- bismuth tantalate (BiTaO4) (Pnna, No. 52), V_Ta: r2SCAN with HSE06 band edges N_unpaired (q = +2) 1, N_unpaired (q = +1) 0.00, N_unpaired (q = 0) 1, N_unpaired (q = -2) 1, N_unpaired (q = -3) 0.00
- indium(III) sulfide (In2S3) (I41/amd, No. 141), V_S, 16h position, fractional coordinates 0, 0.01, 0.75: r2SCAN with HSE06 band edges N_unpaired (q = +2) 0.00, N_unpaired (q = +1) 1, N_unpaired (q = 0) 0.00
- LiB13C2 (Imma), B vacancy, site 4e at 0 0.25 0.86: r2SCAN with HSE06 band edges (remark: further charges may be stable) N_unpaired (q = +1) 0.00, N_unpaired (q = 0) 1, N_unpaired (q = -1) 0.00
- chromium(VI) oxide (CrO3) (Ama2, No. 40), As_Cr: r2SCAN+rVV10 with HSE06 band edges N_unpaired (q = +2) 1, N_unpaired (q = +1) 0.00, N_unpaired (q = 0) 1, N_unpaired (q = -1) 0.00
- zinc-blende Ge0.5Si0.5, Mn_i: r2SCAN with HSE06 band edges N_unpaired (q = +2) 5, N_unpaired (q = +1) 4, N_unpaired (q = 0) 3
- Mg3CaGeN4 (Cm, No. 8), V_Ge: r2SCAN with HSE06 band edges N_unpaired (q = +2) 0.00, N_unpaired (q = 0) 0.00, N_unpaired (q = -3) 1, N_unpaired (q = -4) 0.00
- CaAs2O6 (P-31m, No. 162), W_As: r2SCAN with HSE06 band edges (remark: further charges may be stable) N_unpaired (q = +1) 0.00, N_unpaired (q = 0) 1
- MgLi2Br4 (Cmmm, No. 65), V_Li: r2SCAN with HSE06 band edges (remark: further charges may be stable) N_unpaired (q = 0) 1, N_unpaired (q = -1) 0.00
- TiNaCsO3 (Cmcm, No. 63), F_O, on the 8e position, fractional coordinates 0.29, 0, 0: r2SCAN with HSE06 band edges N_unpaired (q = +1) 0.00, N_unpaired (q = 0) 1
- Ag3NbS4 (P-43m), Ag on Nb's site: r2SCAN+rVV10 with HSE06 band edges (remark: further charges may be stable) N_unpaired (q = +2) 0.00, N_unpaired (q = +1) 3, N_unpaired (q = 0) 2, N_unpaired (q = -1) 3, N_unpaired (q = -2) 2, N_unpaired (q = -3) 1
- C6H5Cu2N5 (P21/c, No. 14), V_N, on the 4e position, fractional coordinates 0.36, 0.67, 0.88: r2SCAN+rVV10 with HSE06 band edges (remark: further charges may be stable) N_unpaired (q = 0) 1, N_unpaired (q = -1) 0.00
- ScAgSrTe3 (Pnma, No. 62), V_Sc: r2SCAN+rVV10 with HSE06 band edges (remark: further charges may be stable) N_unpaired (q = +1) 0.00, N_unpaired (q = -2) 1, N_unpaired (q = -3) 0.00